Simulation summary

DFT-PBEsol gives ZrSiC2 (P3m1) a S_298.15 of 63.12 J/(mol K).
DFT-PBEsol predicts that Cd3HgS4 (P-43m) has an average linear thermal expansion coefficient at 300 K of 3.509 ppm/K, a thermodynamic Grüneisen parameter γth at 300 K of 0.419, a constant-pressure heat capacity at 300 K of 186.00 J/(mol K) and a S_298.15 of 304.40 J/(mol K).
When Mg2Sn (Fm-3m) is measured, the linear thermal expansion coefficient is 15 10⁻⁶/K (293 K), the Grüneisen parameter is 1.27 (high-temperature value, thermal expansion), the heat capacity is 72.5 J/(mol K) (300 K) and the standard entropy is 24.25 cal/(mol K) (298 K). DFT-PBEsol gives antifluorite Mg2Sn (Fm-3m) a lowest zone-centre optic mode frequency (negative when imaginary) of 190.6 cm-1, an average linear thermal expansion coefficient at 300 K of 16.11 ppm/K, a thermodynamic Grüneisen parameter γth at 300 K of 1.383, a constant-pressure heat capacity at 300 K of 72.36 J/(mol K) and a S_298.15 of 103.11 J/(mol K).
DFT-PBEsol gives LaGa2 (P6/mmm) a lowest zone-centre optic mode frequency (negative when imaginary) of 61.69 cm-1, an average linear thermal expansion coefficient at 300 K of 11.88 ppm/K, a CTE perpendicular to c at 300 K of 12.71 ppm/K, an αc at 300 K of 10.24 ppm/K, a thermodynamic Grüneisen parameter γth at 300 K of 1.466 and a constant-pressure heat capacity at 300 K of 74.43 J/(mol K).
PBEsol, quasi-harmonic to first order, at constant pressure, with the electrons' part, if any gives Zr4Sb3 (I-43d) a Cp at 300 K (PBEsol) of 173.6 J/(mol K).
PBEsol, harmonic predicts that MnSnO3 (R3c) has a highest phonon frequency calculated with PBEsol of 624 cm-1, a GGA-PBEsol frequency of the leading phonon instability (negative, 0 if absent) of 0 cm-1, a lowest Γ-point optical phonon frequency (PBEsol, negative if imaginary) of 113 cm-1 and a harmonic Cv(298 K) from PBEsol of 101.5 J/(mol K).
When HgS (F-43m) is measured, the linear thermal expansion coefficient is 7.7 10⁻⁶/K (zincblende, 300 K), the heat capacity is 48.8 J/(mol K) (sphalerite, 300 K) and the standard entropy is 83.3 J/(mol K) (β (metacinnabar, zincblende), 298 K). DFT-PBEsol gives beta-HgS (F-43m) an average linear thermal expansion coefficient at 300 K of 2.549 ppm/K, a thermodynamic Grüneisen parameter γth at 300 K of 0.302, a constant-pressure heat capacity at 300 K of 47.00 J/(mol K) and a S_298.15 of 87.68 J/(mol K).
r2SCAN, harmonic, at constant volume gives AcPd3 (Pm-3m) a harmonic heat capacity CV at 298 K (r2SCAN) of 98.0 J/(mol K).
a learned potential, harmonic, at constant volume, on a structure that the potential relaxed and DFT didn't predicts that KLiAl2B2O7 (P312) has a harmonic heat capacity at 298 K by a learned potential of 204 J/(mol K).
r2SCAN, quasi-harmonic to first order, at constant pressure, with the electrons' part, if any predicts that Na12BeTe3F8 (I-43m) has a r2SCAN-calculated heat capacity Cp at 300 K of 562 J/(mol K).
DFT-PBEsol predicts that ZrTa2C3 (Immm) has a lowest zone-centre optic mode frequency (negative when imaginary) of 128.2 cm-1, an average linear thermal expansion coefficient at 300 K of 5.460 ppm/K, a thermodynamic Grüneisen parameter γth at 300 K of 1.871, a constant-pressure heat capacity at 300 K of 112.68 J/(mol K) and a S_298.15 of 117.78 J/(mol K).
Experimentally, BP (F-43m) has a linear thermal expansion coefficient of 3.65 10⁻⁶/K (zincblende), a heat capacity of 29.6 J/(mol K) (cubic) and a standard entropy of 27 J/(mol K). PET-OMAD-S (machine-learned potential) predicts that zinc-blende BP (F-43m) has an average linear thermal expansion coefficient at 300 K of 2.840 ppm/K, a thermodynamic Grüneisen parameter γth at 300 K of 0.626, a constant-pressure heat capacity at 300 K of 30.26 J/(mol K) and a S_298.15 of 21.36 J/(mol K).
PET-OMAD, anharmonic (SCPH), at 300 K (on a structure that the potential relaxed and DFT didn't) predicts that Ag2CaHgF6 (R-3) (temperature: 300) has an equilibrium volume at 300 K (SCPH, MLIP) of 15.61 Å³/atom and a SCPH vibrational entropy S_vib at 300 K (MLIP) of 372 J/(mol K).
a learned potential, harmonic, on a structure that the potential relaxed and DFT didn't predicts that KAg2P4 (I4/mmm) (element: K) has an edge ratio ν_high/ν_low of the lowest-lying vibrational band gap predicted by an ML potential (1 for a gapless spectrum) of 1.09, a zero-point vibrational energy (ZPVE) from a machine-learning interatomic potential of 37.6 meV/atom, a vibrational entropy at 298 K from a machine-learning potential of 239.4 J/(mol K), a centroid of the K partial VDOS from a machine-learned force field (MLFF) of 90 cm-1 and a 1D u_rms (K, 298 K, ML potential) of 0.171 Å.
PET-OMat, harmonic, on a structure that the potential relaxed and DFT didn't gives YCo3Zn2 (P6/mmm) an edge ratio ν_high/ν_low of the lowest-lying vibrational band gap predicted by an ML potential (1 for a gapless spectrum) of 1, a zero-point vibrational energy (ZPVE) from a machine-learning interatomic potential of 30.4 meV/atom and a vibrational entropy at 298 K from a machine-learning potential of 204.6 J/(mol K).
PET-OMat, anharmonic (SCPH), on a structure that the potential relaxed and DFT didn't predicts that AgPb3SbTe5 (R3m) (temperature: 600) has a vibrational free energy F_vib at T = 600 K (SCPH, ML potential) of -297.5 meV/atom and a SCPH vibrational entropy S_vib at 600 K (MLIP) of 724 J/(mol K).